DFT results

Within DFT-PBE, trigonal sulphur in #152 is found to have a unit cell volume (3 atoms) of 96.95 Å³ and a volume per atom of 32.32 Å³.